Computed values

compound & symmetry & functional & result \\
\hline
Li47MoO24 & Pm, no. 6 & DFT-r2SCAN & unit cell volume (Z = 1) 571.7 Å³ \\
Lu2H2ClI3 & P3m1 & r2SCAN+D3(BJ) & unit cell volume (Z = 1) 189.1 Å³; volume per atom 23.64 Å³ \\
TaMoCo5Ru & P4/mmm, no. 123 & MACE-MPA-0 (machine-learned potential) & unit cell volume 99.19 Å³; number of atoms in the cell 8 \\
Pt3Si3BC & Amm2, no. 38 & DFT-PBE & unit cell volume (16 atoms) 292.8 Å³ \\
BiSbS2Te & Cm, no. 8 & rVV10 & unit cell volume 574.7 Å³; number of atoms in the cell 20 \\
sillenite-type Bi12SiO20 & - & LAK & unit cell volume (66 atoms) 1097 Å³ \\
spinel CdAl2S4 & Fd-3m & revPBE & unit cell volume (Z = 8) 1136 Å³ \\
BaCo2PAs & I4mm, no. 107 & DFT-PBEsol & unit cell volume (10 atoms) 180.9 Å³; volume per atom 18.09 Å³ \\